First-principles data

V(AsO4)F in Pnma | r2SCAN+U+rVV10 | largest atomic moment 0.81 μB | magnetisation 0.13 T | lead of parallel spins over the best other order 1 meV per magnetic atom
La5Bi3Br in P6_3/mcm | r2SCAN+rVV10 | calculated band gap 0.0 eV
Na8CeSi6O18 in R-3m | r2SCAN + spin-orbit coupling | r2SCAN gap with the coupling 2.17 eV
magnesium silicon phosphide in Pna2_1, at T = 300 K | r2SCAN meta-GGA | lattice thermal conductivity within one 100 nm grain (a) 8.5 W/(m K) | lattice thermal conductivity within one 100 nm grain (b) 9.6 W/(m K) | lattice thermal conductivity within one 100 nm grain (c) 8.7 W/(m K)
C40 tantalum digermanide | r2SCAN meta-GGA | states at the Fermi level per eV per atom of its element (Ta 5d) 0.75 | states at the Fermi level per eV per atom of its element (Ge 4s) 0.037 | states at the Fermi level per eV per atom of its element (Ge 4p) 0.15
BeO in P42/mnm, holes | r2SCAN + spin-orbit coupling | Seebeck coefficient at 900 K (doping 1e+18 per cm³) 798 μV/K | Seebeck coefficient at 900 K (doping 1e+19 per cm³) 600 μV/K | Seebeck coefficient at 900 K (doping 1e+20 per cm³) 403 μV/K | Seebeck coefficient at 900 K (doping 1e+21 per cm³) 213 μV/K
Sc3Pd4Ge4 in Immm | r2SCAN meta-GGA | states at the Fermi level per eV per atom of its element (Sc 3d) 0.83 | states at the Fermi level per eV per atom of its element (Pd 4d) 0.34 | states at the Fermi level per eV per atom of its element (Ge 4s) 0.019 | states at the Fermi level per eV per atom of its element (Ge 4p) 0.45
K3CmBr6 in P2_1/c | r2SCAN+rVV10 | mean Bader basin volume (K) 22.1 Å³ | mean Bader basin volume (Cm) 20.0 Å³ | mean Bader basin volume (Br) 44.1 Å³
SiC(100) (F-43m) with a cubic GaN(100) overlayer, coincidence cell 2 | HSE06 hybrid DFT | valence offset (film less substrate) -0.37 eV [measured: the interface of GaN with SiC: valence band offset 0.48 eV (in size, (0001) face, type II, capacitance-voltage)]
ZrTi2Ni2Pd2As4 in Pm | r2SCAN meta-GGA | nearest neighbours (Ni–As) 2.41 Å | nearest neighbours (Pd–As) 2.42 Å | nearest neighbours (Ti–As) 2.51 Å | nearest neighbours (Zr–As) 2.67 Å
CuSiAsS in R3m | DFT-LDA | calculated band gap 0.3 eV
KBOF2 in P2_1/c, O on the F site (O_F), site multiplicity 4, Wyckoff letter e, coordinates 0.42 0.17 0.68 | r2SCAN with HSE06 band edges (remark: further charges may be stable) | zero phonon line (electron capture at charge 0) 4.88 eV | relaxation energy (electron capture at charge 0) 1.74 eV | mean phonon energy (electron capture at charge 0) 92 meV | lower bound on the Huang Rhys factor (electron capture at charge 0) 18.9 | classical barrier to nonradiative capture (electron capture at charge 0) 1.41 eV | emission peak if radiative (electron capture at charge 0) 3.13 eV